Q: What does r2SCAN give for Pt3BiO6 (space group Cmmm)?
A: The Bi 6s contribution to N(EF) in states per eV per Bi atom is 0.025, the Bi 6p contribution to N(EF) in states per eV per Bi atom is 0.12, the Pt 5d contribution to N(EF) in states per eV per Pt atom is 0.44 and the O 2p contribution to N(EF) in states per eV per O atom is 0.13.

Q: What does r2SCAN give for Ga3MgSr2 (space group Fmmm)?
A: The Sr 4d contribution to N(EF) in states per eV per Sr atom is 0.44, the Ga 4s contribution to N(EF) in states per eV per Ga atom is 0.011 and the Ga 4p contribution to N(EF) in states per eV per Ga atom is 0.42.

Q: What does r2SCAN give for Sn3ZnTi12 (space group Pmmm)?
A: The Ti 3d contribution to N(EF) in states per eV per Ti atom is 0.93, the Zn 3d contribution to N(EF) in states per eV per Zn atom is 0.021, the Sn 5s contribution to N(EF) in states per eV per Sn atom is 0.011 and the Sn 5p contribution to N(EF) in states per eV per Sn atom is 0.15.

Q: What does r2SCAN give for Ir2RhTi4 (space group R-3m)?
A: The Ti 3d contribution to N(EF) in states per eV per Ti atom is 0.72, the Rh 4d contribution to N(EF) in states per eV per Rh atom is 0.25 and the Ir 5d contribution to N(EF) in states per eV per Ir atom is 0.13.